{"formula": "Sc3Fe4Ge4", "sg": "Immm, #71", "xc": "r2SCAN", "volume [Å³/atom]": 15.9}